Computed values

According to r2SCANh, CdI2-type TiCl2 in P-3m1 (remark: in its own antiferromagnetic order) has a magnetic moment of 0.00 μB/formula unit.
At the PBE level, B2 barium telluride shows a net moment per formula unit of 0.00 μB.
According to r2SCAN, Cs2Ni6P6Th in I4/mmm, #139 has a magnetic moment of 0.00 μB per formula unit.
At the r2SCAN level, Ta2VFe4Al in P4/mmm shows a total magnetic moment of 0.00 μB per formula unit.
According to r2SCAN, OSrTi in Ibam, #72 has a net moment per formula unit of 0.00 μB.
According to HSE06, Ca6SnN2Se in P4/mmm has a net moment per formula unit of 0.00 μB.
At the r2SCAN level, Ge3LaRh in I4mm, #107 shows a net magnetic moment of 0.00 μB/formula unit.
At the r2SCAN+U level, RbCoO2 in C222 shows a magnetic moment of 0.8 μB/formula unit.